DFT results

| crystal | symmetry | system | functional | remark | result |
|---|---|---|---|---|---|
| LiCu(SO₄)F | C2/c, no. 15 | - | DFT (r2SCAN) | - | energy above hull (E_hull) 4 meV/atom; cohesive energy (E_coh) 4.29 eV per atom; mass density 3.52 g/cm³ |
| K2SiAs2 | Ibam | - | hybrid DFT (HSE06) | - | κ_L along the highest-κ_L direction (BTE, HSE06, 300 K) 2.51 W/(m K) |
| Ca2Au3Zn4Ge | P-4m2 | - | DFT (r2SCAN) | - | theoretical band gap E_g 0.00 eV |
| lanthanum copper molybdenum oxide (La₄Cu₃MoO₁₂) | P2₁/m, no. 11 | (011)-oriented surface, top layer O, then 2 O and La₂MoO | DFT (r2SCAN) | - | E − E_VBM of occupied surface states 0.33 eV; directionally averaged tensile surface stress 0.7 N/m |
| Hf2MoSb | P4/mmm | - | DFT (r2SCAN) | - | L* value 77; a* -2; CIE 1976 b* coordinate 1; chroma C* 2 |
| Sc₄TeSe | P2₁/m, no. 11 | - | hybrid DFT (HSE06) | - | magnitude of the largest Sc magnetic moment within atomic spheres 0.37 μ_B |
| CdIn2GeAs4 | I-42m | (001) surface, ending in half a plane of In over 2 As, from the bulk band edges | hybrid DFT (HSE06) | - | surface IP 4.75 eV |
| Sc-Mg-Au compound Sc₄MgAu₅ | P4/mmm, no. 123 | - | DFT (r2SCAN) | - | total DOS at the Fermi energy calculated with SOC 0.53 per eV per atom |
| BaPdTeO₆ | P312, no. 149 | V_Pd, in equilibrium with the phases into which the crystal would decompose | r2SCAN with HSE06 band edges | further charges may be stable | formation energy E_f of the defect with charge 0 for a Fermi level at the top of the valence band 5.74 eV; formation energy E_f of the defect with charge -1 for a Fermi level at the top of the valence band 7.67 eV; formation energy E_f of the defect with charge -2 for a Fermi level at the top of the valence band 9.87 eV; formation energy E_f of the defect with charge -3 for a Fermi level at the top of the valence band 12.63 eV; formation energy E_f of the defect with charge -4 for a Fermi level at the top of the valence band 15.48 eV |
| BiSb₃S₆ | P2₁/m, no. 11 | - | r2SCAN + spin-orbit coupling | The undoped crystal's own electrons and holes change the coefficient by 10 μV/K or more up to 10¹⁹ per cm³ at 900 K, and the second set's often at heavier doping and lower temperature too. Those values hang on the gap, and on giving electrons and holes the same relaxation time. r2SCAN usually makes a gap too narrow. HSE06 gives these bands a gap of 1.24 eV | thermopower S (undoped, best-conducting direction, 600 K) -522 μV/K; thermopower S (undoped, best-conducting direction, 900 K) -331 μV/K; zero-doping Seebeck coefficient at 600 K in the second most conductive principal direction -441 μV/K; zero-doping Seebeck coefficient at 900 K in the second most conductive principal direction -258 μV/K; thermopower S at 600 K (undoped, direction of third-highest electrical conductivity) -220 μV/K |
| cesium rubidium zirconium chloride (CsRbZrCl₆) | P3̄1c, no. 163 | - | r2SCAN+rVV10 | - | energy separation between the two highest valence bands 0.00 eV |
| La6Rh2C | P21/c | - | DFT (r2SCAN) | - | La 5d projected DOS at the Fermi level (states/eV per La atom) 1.06; La 4f projected DOS at the Fermi level (states/eV per La atom) 0.091; Rh 4d projected DOS at the Fermi level (states/eV per Rh atom) 0.34; C 2p projected DOS at the Fermi level (states/eV per C atom) 0.27 |